Calculated properties

With DFT-PBE, we obtain for CsNaF₂ (P4/mmm) a cell volume of 91.32 Å³, a number of atoms in the cell of 4 and a volume per atom of 22.83 Å³.
With DFT-PBEsol, we obtain for CuTiGe (I4/mmm) a cell volume (12 atoms) of 170.1 Å³.
With HSE06+D3, we obtain for Sb(NH₂)S (Immm) a cell volume (Z = 4) of 281.4 Å³.
Calculations on MnSiO₃ (R3̄) with hybrid DFT (HSE06) yield a cell volume (hexagonal axes, Z = 6) of 283.5 Å³.
With HSE12s, we obtain for monoclinic Cu₂GeS₃ a cell volume of 450.4 Å³ and a number of formula units Z of 4.
With r²SCAN+D3, we obtain for calcite-type CoCO₃ (remark: D3 may have made this false) a cell volume (hexagonal axes) of 275.1 Å³ and a number of atoms in the cell of 30.
With DFT (r2SCAN), we obtain for Na₃SrNb₄O₁₂ (Im3̄) a cell volume of 483.6 Å³ and a number of atoms in the cell of 40.
With DFT (r2SCAN), we obtain for VWSi₂ (P2₁/m) a cell volume of 109.4 Å³ and a number of formula units Z of 2.